DFT results

When RbAg$_{2}$TaTe$_{4}$ (space group Pna2$_{1}$, orthorhombic) is calculated with r²SCAN, the net moment is 0.00 μB/formula unit. We ran r2SCAN+rVV10 on CaMnGe (space group P4/nmm) and found that its net moment is 0.00 μB/formula unit. When BiCuTiO$_{4}$ (space group Aem2, orthorhombic) is calculated with r2SCAN+rVV10, the net moment is 0.00 μB/formula unit. We ran GGA-PBE on MnNbAs$_{2}$ (space group P$\bar{3}$m1, trigonal) (remark: doubtful: it relaxed to a cell whose proportions differ from the given one's by over 8%; another spin order may be lower) and found that its net moment is 3.46 μB/formula unit. We ran r²SCAN on Ba$_{5}$CuC$_{2}$O$_{2}$ (space group Immm, orthorhombic) (remark: the magnetic order is undecided) and found that its net moment is 0.54 μB/formula unit. When aluminum oxide (space group Cm, monoclinic) is calculated with HSE, the net moment is 0.00 μB/formula unit. We ran r2SCAN+rVV10 on Cs$_{2}$SnCl$_{4}$ (space group I4/mmm, tetragonal) and found that its net moment is 0.00 μB/formula unit. When Hf2TcCu (space group Fm-3m) is calculated with r²SCAN, the net moment is 0.00 μB/formula unit. When TmZnAl (space group P6$_{3}$/mmc, hexagonal) is calculated with r²SCAN (remark: 4f moments left out), the net moment is 0.00 μB/formula unit. We ran r2SCAN+rVV10 on Be$_{2}$PH (space group Pmc2$_{1}$, orthorhombic) and found that its net moment is 0.00 μB/formula unit. When CsTa₈Si₂Te₈ (space group P4/m, tetragonal) is calculated with r2SCAN+rVV10, the net moment is 0.00 μB/formula unit. When Pd$_{2}$ZnSi (space group P2$_{1}$, monoclinic) is calculated with r²SCAN, the net moment is 0.00 μB/formula unit. We ran r2SCAN+rVV10 on Rb$_{2}$TeI$_{2}$Cl$_{4}$ (space group I4/mmm, tetragonal) and found that its net moment is 0.00 μB/formula unit. We ran GGA-PBE on Ba2MgAs2 (space group Ibam) and found that its net moment is 0.00 μB/formula unit. When strontium zinc oxysulfide (space group P6$_{3}$mc, hexagonal) is calculated with r2SCANh, the net moment is 0.00 μB/formula unit. We ran GGA-PBEsol on HoNi2Ge2 (space group I4/mmm) (remark: not the ground state) and found that its net moment is 3.66 μB/formula unit.